With r2SCAN+rVV10, we obtain for C8H14AgNO5S in P-1 an electron effective mass m* of 7.30 m0.
With r2SCAN+rVV10, we obtain for Sn2SBrCl in P2/c an electron effective mass m* of 0.35 m0.
Calculations on SnSe in P2_1/m with r2SCAN+rVV10 yield an electron effective mass m* of 0.19 m0.
Calculations on LiLaTe2 in P-3m1 with MGGAC yield an electron effective mass m* of 0.60 m0.
With r2SCAN+rVV10, we obtain for C13H9N3O6S2 in P-1 an electron effective mass m* of 6.40 m0.
With BLYP+D3, we obtain for ordered Mg0.5Cd0.25Zn0.25S in Cm an electron effective mass m* of 0.21 m0.
Calculations on NaAg3Br3I in Cm with r2SCAN+D3(BJ)-ATM yield an electron effective mass m* of 0.29 m0.
With DFT-r2SCAN, we obtain for ordered AlP0.125As0.375Sb0.5 in C2 (under uniaxial strain of -1.5% in the [010] direction) an electron effective mass m* of 0.34 m0.
With TASK, we obtain for urea phase IV (CH4N2O) an electron effective mass m* of 3.55 m0.
Calculations on CsMnAmSe3 in Cmcm with r2SCAN+rVV10 yield an electron effective mass m* of 6.80 m0.
With r2SCAN+U, we obtain for Cu2MnO5 in P-1 an electron effective mass m* of 5.20 m0.
With r2SCAN+rVV10, we obtain for ordered ZrI1.5Br1.5 in P-62m an electron effective mass m* of 1.40 m0.